Simulation summary

fluorite-type lead(II) fluoride by HSE06 with spin-orbit coupling → Eg,dir − Eg (HSE06+SOC) 0.13 eV, decrease in the HSE06 bandgap on including SOC 0.39 eV